At the r2SCAN+rVV10 with HSE06 band edges level, a nitrogen interstitial (N(i)) in hexagonal boron nitride (in the growth that favours it most) shows a formation energy (charge +1, Fermi level at VBM) of 5.54 eV, a formation energy (charge 0, Fermi level at VBM) of 6.12 eV, a formation energy (charge -1, Fermi level at VBM) of 8.23 eV and a formation energy (charge -3, Fermi level at VBM) of 15.38 eV.
At the r2SCAN with HSE06 band edges level, a gallium-on-beryllium substitution (GaBe) in Al2BeSiN4 (space group No. 121) (in the growth that favours it most) shows a formation energy (charge +1, Fermi level at VBM) of -3.13 eV and a formation energy (charge 0, Fermi level at VBM) of 1.49 eV.
According to r2SCAN with HSE06 band edges, an aluminum interstitial (Al(i)) in AlInN2 (space group No. 33) (in equilibrium with the phases into which the crystal would decompose) (remark: further charges may be stable) has a formation energy (charge +3, Fermi level at VBM) of 0.23 eV, a formation energy (charge +2, Fermi level at VBM) of 2.57 eV, a formation energy (charge +1, Fermi level at VBM) of 5.20 eV and a formation energy (charge 0, Fermi level at VBM) of 7.95 eV.
According to r2SCAN with HSE06 band edges, an arsenic vacancy defect (VAs) in Cu6As4S9 (space group No. 1) (site 1a at 0.26 0.75 1.0, in the growth that favours it most) (remark: further charges may be stable) has a formation energy (charge +1, Fermi level at VBM) of 1.45 eV, a formation energy (charge -1, Fermi level at VBM) of 1.77 eV and a formation energy (charge -3, Fermi level at VBM) of 2.77 eV.
According to r2SCAN+rVV10 with HSE06 band edges, Se vacancy in W2SeS3 (space group Pm) (in the growth that favours it most) has a formation energy (charge 0, Fermi level at VBM) of 1.81 eV, a formation energy (charge -1, Fermi level at VBM) of 2.85 eV and a formation energy (charge -2, Fermi level at VBM) of 4.44 eV.
According to r2SCAN with HSE06 band edges, a carbon-on-oxygen substitution (CO) in rubidium molybdenyl iodate (space group No. 33) (site 4a at 0.06 0.52 0.97, in equilibrium with the phases into which the crystal would decompose) (remark: further charges may be stable) has a formation energy (charge +3, Fermi level at VBM) of 2.19 eV, a formation energy (charge +2, Fermi level at VBM) of 4.37 eV, a formation energy (charge +1, Fermi level at VBM) of 7.27 eV and a formation energy (charge 0, Fermi level at VBM) of 10.07 eV.
According to r2SCAN+rVV10 with HSE06 band edges, Tm on In's site in Sc3In3ZrSe8 (space group R-3m) (in the growth that favours it most) (remark: further charges may be stable) has a formation energy (charge +2, Fermi level at VBM) of 1.78 eV and a formation energy (charge +1, Fermi level at VBM) of 1.90 eV.
At the r2SCAN with HSE06 band edges level, O on I's site in NdBi2O4I (space group P4/mmm) (in the growth that favours it most) shows a formation energy (charge +1, Fermi level at VBM) of 0.65 eV and a formation energy (charge -1, Fermi level at VBM) of 2.41 eV.
According to r2SCAN with HSE06 band edges, a cobalt-on-gallium substitution (CoGa) in Ga2Ag2TeS3 (space group No. 5) (in the growth that favours it most) has a formation energy (charge +2, Fermi level at VBM) of 0.86 eV, a formation energy (charge +1, Fermi level at VBM) of 0.89 eV, a formation energy (charge 0, Fermi level at VBM) of 0.74 eV, a formation energy (charge -1, Fermi level at VBM) of 1.51 eV and a formation energy (charge -2, Fermi level at VBM) of 4.01 eV.
According to r2SCAN with HSE06 band edges, a hydrogen interstitial (H(i)) in Al2BaGe2O8 (space group No. 15) (in the growth that favours it most) has a formation energy (charge +1, Fermi level at VBM) of -2.33 eV, a formation energy (charge 0, Fermi level at VBM) of 2.48 eV and a formation energy (charge -1, Fermi level at VBM) of 6.19 eV.
According to r2SCAN with HSE06 band edges, a carbon-on-nitrogen substitution (CN) in trihafnium tetranitride (space group No. 12) (site 4i at 0.38 0 0.11, in the growth that favours it most) has a formation energy (charge +3, Fermi level at VBM) of 0.90 eV, a formation energy (charge +2, Fermi level at VBM) of 1.68 eV and a formation energy (charge -1, Fermi level at VBM) of 3.09 eV.
At the r2SCAN with HSE06 band edges level, a gallium vacancy defect (VGa) in GaSr3N3 (space group No. 176) (in the growth that favours it most) (remark: further charges may be stable) shows a formation energy (charge +3, Fermi level at VBM) of -1.16 eV and a formation energy (charge +2, Fermi level at VBM) of -0.25 eV.
At the r2SCAN+rVV10 with HSE06 band edges level, Mg on In's site in AgCdInS3 (space group Cm) (in the growth that favours it most) (remark: further charges may be stable) shows a formation energy (charge +1, Fermi level at VBM) of 1.63 eV and a formation energy (charge -1, Fermi level at VBM) of 1.05 eV.
At the r2SCAN+rVV10 with HSE06 band edges level, a barium-on-potassium substitution (BaK) in K4GeSe4 (space group No. 218) (site 24i at 0.09 0.35 0.87, in the growth that favours it most) shows a formation energy (charge +1, Fermi level at VBM) of -0.91 eV and a formation energy (charge -1, Fermi level at VBM) of 4.39 eV.
According to r2SCAN with HSE06 band edges, a manganese vacancy defect (VMn) in silver(I) permanganate (space group No. 14) (in equilibrium with the phases into which the crystal would decompose) has a formation energy (charge -1, Fermi level at VBM) of 3.31 eV.
At the r2SCAN+rVV10 with HSE06 band edges level, a molybdenum interstitial (Mo(i)) in MoWS4 (space group No. 164) (in the growth that favours it most) shows a formation energy (charge +1, Fermi level at VBM) of 3.64 eV, a formation energy (charge 0, Fermi level at VBM) of 4.76 eV and a formation energy (charge -1, Fermi level at VBM) of 6.13 eV.
According to r2SCAN+rVV10 with HSE06 band edges, F on O's site in C18H32CdN6O8 (space group C2) (site 4c at 0.07 0.29 0.31, in equilibrium with the phases into which the crystal would decompose) has a formation energy (charge 0, Fermi level at VBM) of 2.63 eV and a formation energy (charge -1, Fermi level at VBM) of 7.47 eV.
According to r2SCAN with HSE06 band edges, a nitrogen-on-tellurium substitution (NTe) in wurtzite beryllium telluride (in the growth that favours it most) has a formation energy (charge 0, Fermi level at VBM) of 2.93 eV and a formation energy (charge -1, Fermi level at VBM) of 3.05 eV.
According to r2SCAN with HSE06 band edges, a sodium-on-calcium substitution (NaCa) in MgCa2Li4Si2N6 (space group No. 12) (in the growth that favours it most) (remark: further charges may be stable) has a formation energy (charge 0, Fermi level at VBM) of 1.61 eV and a formation energy (charge -1, Fermi level at VBM) of 2.47 eV.
According to r2SCAN with HSE06 band edges, an aluminum-on-magnesium substitution (AlMg) in Mg3SeS2 (space group No. 71) (site 4i at 0 0 0.33, in the growth that favours it most) (remark: further charges may be stable) has a formation energy (charge +1, Fermi level at VBM) of -1.46 eV and a formation energy (charge -1, Fermi level at VBM) of 4.69 eV.
At the r2SCAN with HSE06 band edges level, O vacancy in petedunnite (CaZnSi2O6) (space group C2/c) (site 8f at 0.14 0.25 0.68, in the growth that favours it most) (remark: further charges may be stable) shows a formation energy (charge +2, Fermi level at VBM) of -4.65 eV, a formation energy (charge +1, Fermi level at VBM) of -0.55 eV and a formation energy (charge 0, Fermi level at VBM) of 2.32 eV.
According to r2SCAN with HSE06 band edges, F on O's site in MgSeO4 (space group Pnma) (site 8d at 0.12 0.05 0.33, in equilibrium with the phases into which the crystal would decompose) has a formation energy (charge +1, Fermi level at VBM) of -0.77 eV, a formation energy (charge 0, Fermi level at VBM) of 2.17 eV and a formation energy (charge -1, Fermi level at VBM) of 4.81 eV.
At the r2SCAN with HSE06 band edges level, a magnesium-on-aluminum substitution (MgAl) in Al7YN8 (space group No. 8) (site 2a at 0.1 0 0.67, in the growth that favours it most) (remark: further charges may be stable) shows a formation energy (charge 0, Fermi level at VBM) of 1.36 eV and a formation energy (charge -1, Fermi level at VBM) of 2.35 eV.
According to r2SCAN+rVV10 with HSE06 band edges, interstitial Bi in rhombohedral Bi2Se3 (space group R-3m) (in the growth that favours it most) (remark: further charges may be stable) has a formation energy (charge +3, Fermi level at VBM) of -0.77 eV, a formation energy (charge +2, Fermi level at VBM) of 0.04 eV, a formation energy (charge +1, Fermi level at VBM) of 0.85 eV and a formation energy (charge 0, Fermi level at VBM) of 1.68 eV.